First-principles data

Calculations on YScO₃ (100) (Pnma) on a LaAlO₃ (110) (Pm3̄m) substrate with r2SCAN+rVV10 with HSE06 band edges yield a valence band offset Ev(YScO₃) − Ev(LaAlO₃) of -0.30 eV and a conduction band offset Ec(YScO₃) − Ec(LaAlO₃) of 1.13 eV. With DFT-r2SCAN, we obtain for La4O3N (space group Cmmm) a nearest-neighbour La–N distance of 2.56 Å and a nearest-neighbour La–O distance of 2.59 Å. With r2SCAN with HSE06's shift, we obtain for Al₀.₄₄Hf₀.₂₄Si₀.₂₁Y₀.₁₁O₁.₃₄₂N₀.₂₅₆ glass (remark: a learned potential made the glass) a theoretical optical band gap (Tauc) of 4.60 eV and an index of refraction at 633 nm of 1.882. Calculations on EuPdCd (space group Pnma) with DFT-r2SCAN yield a Cd 4d orbital occupancy per atom of 9.9 and a Cd 4d-band center vs. EF (occupied states) of -9.06 eV. Calculations on electron carriers in Sr₂GaTaO₆ (strontium gallium tantalate) (space group I4/m, no. 87) with r2SCAN+SOC yield a Seebeck coefficient S at room temperature and doping concentration 1e+18 cm⁻³ of -592 μV K⁻¹, a Seebeck coefficient S at room temperature and doping concentration 1e+19 cm⁻³ of -396 μV K⁻¹, a Seebeck coefficient S at room temperature and doping concentration 1e+20 cm⁻³ of -217 μV K⁻¹ and a Seebeck coefficient S at room temperature and doping concentration 1e+21 cm⁻³ of -93 μV K⁻¹. With DFT-r2SCAN, we obtain for FrAgF₆ (space group R3̄m, no. 166) a nearest-neighbour Ag–F distance of 1.89 Å and a nearest-neighbour Fr–F distance of 3.12 Å. Calculations on LaAu₄Ge₂ (space group P4₂/mnm, no. 136) with DFT-r2SCAN yield a La-5d N(EF) per eV per La atom of 0.62, a La-4f N(EF) per eV per La atom of 0.095, an Au-5d N(EF) per eV per Au atom of 0.12, a Ge-4s N(EF) per eV per Ge atom of 0.060 and a Ge-4p N(EF) per eV per Ge atom of 0.49. With DFT-r2SCAN, we obtain for MgPtAl (space group P-62m) an electronic density of states at the Fermi level N(EF) of 0.33 per eV per atom. With DFT-r2SCAN, we obtain for LaZnInS3 (space group Pnma) (at 300 K) a cubic anharmonicity of the forces at classical thermal amplitudes as a percentage of the harmonic term of 22, a percentage share of four-phonon interactions in the scattering of heat-conducting phonons of 22 and a percentage of κ_lat carried by phonon coherences of 28. Calculations on ZrMoS2Te2 (space group P-6m2) (on the lattice of TiMoS2Te2) with r2SCAN+rVV10 yield a DOS within ~0.2 eV of EF of 0.726 states/eV per atom. Calculations on ordered Ba₀.₅Ca₀.₅F₂ (space group P4/mmm, no. 123) with DFT-r2SCAN yield a shear modulus of 30.5 GPa, a Young modulus of 80.2 GPa, a Poisson's ratio σ of 0.31, a mass per unit volume of 4.25 g/cc, a bulk modulus B of 70.9 GPa and a universal anisotropy of 0.27. Calculations on Cs2KAl3F12 (space group R-3m) with DFT-r2SCAN yield a frequency of the strongest Raman-active phonon of 529 cm^-1, a percentage contribution of the strongest mode to the total integrated Raman intensity of 59, a scattering efficiency of the strongest Raman-active phonon of 8.3 ×10⁻⁹ per cm per sr, a Raman scattering efficiency integrated over the whole spectrum of 14 ×10⁻⁹ per cm per sr and an isotropic average of the electronic dielectric tensor of 2.04. With r2SCAN with HSE06 band edges, we obtain for AlNb on amorphous SiO2 (remark: a learned potential made the glass; doubtful) a Schottky barrier height for holes of 5.24 eV. With DFT-r2SCAN, we obtain for La₃Ni₃Si₇ (space group Amm2, no. 38) a resistivity–mean free path product along the worst axis of 80.0 ×10⁻¹⁶ Ω m². With DFT-r2SCAN, we obtain for La₂MgSi₂ (space group Cmmm, no. 65) an average volume per atom of 25.9 Å³ per atom. With DFT-PBEsol, we obtain for Hf₄CoAg (space group P4/mmm, no. 123) (remark: the magnetic order is undecided) a maximum atomic magnetic moment μ_max of 0.48 μ_B, a saturation magnetic polarisation Js of 0.00 T, a modulus of the electron spin polarization P(EF) of 0.00 % and an energy of the lowest non-ferromagnetic order relative to the ferromagnetic state of -1 meV per magnetic atom. Calculations on V₂CS (space group P6₃/mmc, no. 194) with DFT-r2SCAN yield a shear modulus of 108 GPa, a Young modulus of 267 GPa, a Poisson's ratio σ of 0.23, a mass per unit volume of 5.37 g/cc, a bulk modulus B of 165 GPa and a universal anisotropy of 0.22. With DFT-r2SCAN, we obtain for BiMgRuO6 (space group P-31c) a stiffness coefficient c11 of 261 GPa, a stiffness coefficient c12 of 119 GPa, a stiffness coefficient c13 of 71.5 GPa, a stiffness coefficient c33 of 132 GPa, a stiffness coefficient c44 of 57.1 GPa and a stiffness coefficient c15 of -12.3 GPa. With DFT-r2SCAN, we obtain for β-K2CO3 (space group C2/c) (remark: elastically unstable) a stiffness coefficient c11 of 79.0 GPa, a stiffness coefficient c12 of 30.8 GPa, a stiffness coefficient c13 of 24.6 GPa, a stiffness coefficient c22 of 80.1 GPa, a stiffness coefficient c23 of 26.5 GPa and a stiffness coefficient c33 of 40.5 GPa. With DFT-r2SCAN, we obtain for BaGa2AlGe (space group Imm2) an ε2 at 0.5 eV excluding the intraband (Drude) term of 36, an ε2 at 0.75 eV excluding the intraband (Drude) term of 42, an ε2 at 1 eV excluding the intraband (Drude) term of 31, an ε2 at 1.25 eV excluding the intraband (Drude) term of 27, an ε2 at 1.5 eV excluding the intraband (Drude) term of 26 and an ε2 at 2 eV excluding the intraband (Drude) term of 29. With r2SCAN+rVV10, we obtain for monolayer phosphorene on Ta(100) (remark: the sheet didn't stay whole) an unrelaxed W_sep of 5.546 J/m2, an interlayer spacing at the contact of 1.805 Å, a work function Φ of the contact of 3.950 eV and a shift of the vacuum level caused by the 2D overlayer of 0.582 eV. Calculations on CaMnF₅ (space group C2/c, no. 15) with DFT-HSE06 yield a theoretical direct band gap of 4.00 eV. Calculations on the interface of In₀.₇₅Ga₀.₂₅As with In₀.₂₅Al₀.₇₅As₀.₈₇₅Sb₀.₁₂₅ (substrate: AlAs₀.₂₅Sb₀.₇₅(001)) with HSE06+SOC yield a conduction band offset Ec(In₀.₂₅Al₀.₇₅As₀.₈₇₅Sb₀.₁₂₅) − Ec(In₀.₇₅Ga₀.₂₅As) of 0.920 eV, a valence band offset Ev(In₀.₇₅Ga₀.₂₅As) − Ev(In₀.₂₅Al₀.₇₅As₀.₈₇₅Sb₀.₁₂₅) of 0.105 eV, a theoretical Eg(In₀.₇₅Ga₀.₂₅As) of 0.319 eV and a theoretical Eg(In₀.₂₅Al₀.₇₅As₀.₈₇₅Sb₀.₁₂₅) of 1.34 eV. With DFT-r2SCAN, we obtain for Ni₂FeSe₄ (space group C2/m, no. 12) an average on-site force constant of Ni of 120 N/m, an average on-site force constant of Fe of 62 N/m and an average on-site force constant of Se of 107 N/m.